DFT results

| Compound | Symmetry | Functional | Average Bader charge of Na [e] | Average Bader charge of Tl [e] | Average Bader charge of Sb [e] | Average Bader charge of S [e] |
|---|---|---|---|---|---|---|
| tetragonal Na2TlSbS4 | P-421c | r2SCAN+rVV10 | 0.87 | 0.61 | 1.64 | -0.99 |